| Compound | Symmetry | Method | Splitting between the top valence band and the next same-spin band [eV] |
|---|---|---|---|
| OsTl₂F₆ | P-3m1, trigonal | r²SCAN | 0.56 |
| VTiI₆ | P-31m, trigonal | r²SCAN+U+rVV10 | 0.00 |